Simulation summary

| Crystal | Symmetry | System | Theory | Remark | Total magnetic moment per atom [Bohr magnetons per atom] |
|---|---|---|---|---|---|
| CoPt8 | I4/mmm | 10 GPa | HSEsol | - | 0.49 |
| MnPdNi4 | F-43m | spin arrangement: tetrahedral | DFT-HSE06 | - | 0.00 |
| SrCaNd2Ga2O8 | P2_1 | - | rev-vdW-DF2 | 4f moments left out | 0.00 |
| Cr2MnRh6 | C2/m | - | DFT-r2SCAN | - | 0.00 |
| YSc2Ga | Cmcm | - | DFT-r2SCAN | - | 0.55 |
| Zr3HgO | Cmcm | - | DFT-r2SCAN | - | 0.00 |
| Co2NpCl8 | C2/c | - | r2SCAN+U+rVV10 | - | 0.27 |
| Li2Zn3P2H2 | I-42d | - | DFT-r2SCAN | - | 0.00 |
| V4Ru4Pt5 | I4/m | - | DFT-r2SCAN | - | 0.22 |
| GdI | R-3m | - | r2SCAN+rVV10 | - | 3.98 |
| Fe5Ga | Cmmm | +0.8% biaxial strain parallel to (001) | DFT-PBEsol | - | 1.79 |
| Ca3Lu2O6 | C2/m | - | DFT-r2SCAN | - | 0.00 |